DFT results

When Y5Zr4 (#139) is calculated with r2SCAN meta-GGA, the E_hull is 147 meV per atom, the atomisation energy per atom is 4.67 eV/atom, the D(E_F) is 1.29 per eV per atom, the bare linear specific-heat coefficient γ_b is 27.36 mJ/(mol K²) and the ρ_calc is 5.28 g/cm^3. We ran r2SCAN meta-GGA on Pd5HgS (P4/mmm) and found that its E_hull is 0.0 meV per atom, its atomisation energy per atom is 3.66 eV/atom, its D(E_F) is 0.33 per eV per atom, its bare linear specific-heat coefficient γ_b is 5.53 mJ/(mol K²), its ρ_calc is 11.44 g/cm^3 and its heat of formation with spin-orbit effects included is -0.251 eV/atom.